| compound | symmetry | method | result |
|---|---|---|---|
| Cs$_2$Ru$_2$Fe$_2$O$_7$ | P-1 | PBE+U | unit cell volume 315.1 Å³; number of atoms in the cell 13; volume per atom 24.24 Å³ |
| rhombohedral AgBiSe2 | R-3m | PET-OMat-S (machine-learned potential) | unit cell volume (hexagonal axes, 12 atoms) 303.0 Å³; volume per atom 25.25 Å³ |
| InGaCl$_6$ | C2 | rev-vdW-DF2 | unit cell volume 395.7 Å³; number of formula units Z 2 |
| CaDy16ZrSe9S18 | P1 | DFT (r2SCAN) | unit cell volume (Z = 1) 1219 Å³ |
| CsCl-type CaTl | Pm-3m | DFT (r2SCAN) | unit cell volume 57.36 Å³; number of atoms in the cell 2; volume per atom 28.68 Å³ |
| ruthenium monosilicide (RuSi) | P2$_1$/c | MS1 | unit cell volume 102.4 Å³; number of atoms in the cell 8; volume per atom 12.80 Å³ |
| ordered Mo$_{0.5}$W$_{0.5}$Pt | C2/m | PET-OMAD-S (machine-learned potential) | unit cell volume 239.2 Å³; number of atoms in the cell 16 |
| La$_2$WS$_6$ | R-3 | optB88-vdW | unit cell volume (hexagonal axes) 603.2 Å³; number of atoms in the cell 27 |
| Ca2LaSe3 | C2/m | N12 | unit cell volume 311.8 Å³; number of formula units Z 2 |
| ordered Al$_{0.75}$Ga$_{0.25}$Sb | P-43m | DFT (PBEsol) | unit cell volume 233.2 Å³; number of atoms in the cell 8; volume per atom 29.15 Å³ |
| Be3Sc2F12 | P213 | PBE0 | unit cell volume 1052 Å³; number of atoms in the cell 68; volume per atom 15.47 Å³ |
| PbSn$_2$GeTe$_4$ | R3m | r2SCAN+rVV10 | unit cell volume (hexagonal axes, Z = 3) 746.6 Å³ |
| HgTh$_2$N$_2$ | I4/mmm | DFT (r2SCAN) | unit cell volume 217.1 Å³; number of atoms in the cell 10 |
| Ca$_4$As$_3$ | I-43d | r2SCAN+rVV10 | unit cell volume 701.1 Å³; number of formula units Z 4 |
| Ti$_5$Ru | Cmmm | DFT (PBEsol) | unit cell volume 189.0 Å³; number of atoms in the cell 12 |
| C$_{15}$H$_{10}$O$_6$Zn | P2/c | r2SCAN+rVV10 | unit cell volume 614.4 Å³; number of atoms in the cell 64; volume per atom 9.600 Å³ |
| Ta$_6$Nb | R-3 | DFT (PBEsol) | unit cell volume (hexagonal axes, 21 atoms) 370.3 Å³ |
| CaLaRu$_4$P$_4$ | Cmmm | r2SCAN-L | unit cell volume (Z = 2) 348.6 Å³ |
| Ba$_4$HfZrPb$_2$O$_{12}$ | I4/mmm | DFT (r2SCAN) | unit cell volume 608.0 Å³; number of atoms in the cell 40 |
| Ag$_4$ScSn$_3$Te$_8$ | R-3m | DFT (r2SCAN) | unit cell volume (hexagonal axes, Z = 3) 1326 Å³ |
| Cd$_3$STe$_2$ | Imm2 | SevenNet-l3i5 (machine-learned potential) | unit cell volume (Z = 2) 392.0 Å³; volume per atom 32.67 Å³ |
| Mg$_2$ZnS$_2$Te | Cmc2$_1$ | PET-OMAD-S+D3(BJ) (machine-learned potential) | unit cell volume (24 atoms) 564.6 Å³ |
| K$_3$Ag$_2$AuAs$_2$ | C2/m | PET-OMat-S (machine-learned potential) | unit cell volume (Z = 2) 463.1 Å³; volume per atom 28.94 Å³ |
| calcium digermanide (CaGe$_2$) | Cmmm | DFT (LDA) | unit cell volume 133.3 Å³; number of formula units Z 2; volume per atom 22.22 Å³ |